Compound & Space group & Method & Remark & Result \\
\hline
monoclinic Al$_{3}$Ga$_{2}$AsSb$_{4}$ & Cm, no. 8 & PET-OMAD-S (machine-learned potential) & - & cell volume 552.1 Å³; number of atoms in the cell 20 \\
tetragonal W$_{4}$Nb$_{3}$ intermetallic & I4/mmm, no. 139 & HSE06 & - & cell volume (Z = 2) 231.5 Å³ \\
tetragonal Ti$_{3}$VRh$_{12}$ intermetallic & P4/mmm, no. 123 & r2SCAN & - & cell volume 221.0 Å³; number of formula units Z 1 \\
Fe2Pt2PdMn2Ni & C2/m & HSE06 & doubtful: it relaxed to a cell whose proportions differ from the given one's by over 8% & cell volume (16 atoms) 232.2 Å³; volume per atom 14.51 Å³ \\
Li2ScTaIr4 & No. 166 & MACE-MPA-0 (machine-learned potential) & - & cell volume (hexagonal axes, Z = 3) 353.3 Å³ \\
MnPt5Sb & P4/mmm & r2SCAN & - & cell volume 118.0 Å³; number of atoms in the cell 7 \\
tetragonal Ag$_{2}$TaNbO$_{6}$ (silver tantalum niobium oxide) & P4/mmm, no. 123 & SevenNet-0 (machine-learned potential) & - & cell volume 129.0 Å³; number of formula units Z 1 \\
FeAl(PO4)2 & C2 & r2SCAN & - & cell volume 361.9 Å³; number of atoms in the cell 24 \\
InGaPSb & R3m & LDA & - & cell volume (hexagonal axes) 320.0 Å³; number of atoms in the cell 12 \\
trigonal Fe$_{2}$InIrO$_{6}$ (iron indium iridium oxide) & P$\bar{3}$m1, no. 164 & r2SCAN & - & cell volume (10 atoms) 113.1 Å³ \\
tetragonal BaCoZnAs$_{2}$ (barium cobalt zinc arsenide) & I$\bar{4}$m2, no. 119 & PBEsol & - & cell volume (Z = 2) 201.1 Å³; volume per atom 20.11 Å³ \\
tetragonal Co$_{5}$AlCu intermetallic & I4mm, no. 107 & SevenNet-0 (machine-learned potential) & - & cell volume (14 atoms) 158.5 Å³ \\